Calculated properties

## alumina–largely disordered CaPt interface
DFT-r2SCAN results
remark: a learned potential made the glass
vacuum work function of the separated metal slab: 2.772 eV
unrelaxed work of separation: 3.295 J/m²

## (HfO₂)₀.₆₀₆(Ta₂O₅)₀.₁₄₃(SiO₂)₀.₂₅₁ glass
r2SCAN+rVV10 results
remark: a learned potential made the glass; this method failed its lab check; its conductivities tend to be low
Allen–Feldman thermal conductivity κAF at T = 600 K: 0.783 W/(m K)

## PdIr₃La₂Ge₄ in P4̄m2, tetragonal
DFT-r2SCAN results
L* value: 73
a* (CIELAB colour): 4
b*: 7
C*: 8

## FeTeO₃ in Pnma, orthorhombic
r2SCAN+U results
largest atomic magnetic moment: 3.45 Bohr magnetons
μ0M: 0.00 T
energy change from FM to the most stable non-FM ordering: -17 meV per magnetic atom

## C₁₅H₁₃ClN₂O₂S in P1̄, triclinic, oxygen vacancy, site 2i at 0.34 0.94 0.33, in equilibrium with the phases into which the crystal would decompose
r2SCAN+rVV10 with HSE06 band edges results
remark: Its formation energy is below zero at every Fermi level, so either the crystal takes up this defect in bulk, or a competing phase that would limit it isn't listed
formation energy ΔEf with the Fermi level at the center of the bandgap: -1.05 eV

## amorphous In0.6Ta0.4O1.9 on GaP
DFT-r2SCAN results
remark: a learned potential made the glass; this method failed its lab check
gate insulator density ρ_ins: 7.108 g/cm^3
high-frequency dielectric constant of the insulator: 4.104

## ordered LaZr₀.₅Ti₀.₅Si₀.₅Ge₀.₅ in P222₁, orthorhombic, 1 + 1 superlattice
BEEF-vdW results
remark: doubtful: it includes the strain energy of another functional's geometry
heat of formation: -0.59 eV atom⁻¹

## AcBrF2 in Cmcm
r2SCAN + SOC results
magnitude of the valence-band spin splitting: 0.00 meV
valence-band spin-splitting coefficient α: 0.00 eV Å
spin splitting of the conduction band: 0.00 meV
coefficient α of the linear-in-k spin splitting in the conduction band: 0.00 eV Å

## Zn₂Ca₆N in P2₁/c, monoclinic
DFT-r2SCAN results
ρλ along the worst axis: 27.8 ×10⁻¹⁶ Ω m²
current spin polarisation P: -27 %

## lithium bismuthate (LiBiO₃) in Pccn, orthorhombic
DFT-r2SCAN results
shortest Li–O distance: 1.92 Å
shortest Bi–O distance: 2.08 Å

## GaSnSr₂Si in Pm, monoclinic
PET-MAD-S 1.6 (machine-learned potential) results
Voigt–Reuss–Hill shear modulus: 29.69 GPa
aggregate Young's modulus Y (VRH): 71.96 GPa
Poisson's ratio (Hill): 0.212
longitudinal sound speed in the polycrystalline material: 4.151 km/s
transverse wave speed cT in a polycrystalline solid: 2.509 km/s
θD from the mean sound velocity: 273.3 K

## GaPt₅Mn₂ in Pbam, orthorhombic
DFT-r2SCAN results
density of states at the Fermi energy: 0.36 per eV per atom